Simulation summary

Compound; Space group; Case; Functional; Result
SrTi(BO3)2; R-3; -; r2SCAN; "B/G 2.21; longitudinal speed of sound 7.17 km/s; S-wave velocity VS 3.81 km/s; average sound velocity 4.26 km/s; θD 566 K; minimum lattice thermal conductivity κ_min 1.6 W/(m K)"
BaCr2O4; I41/amd; on the lattice of BaMo2O4; r2SCAN; largest on-site spin moment 2.929 μB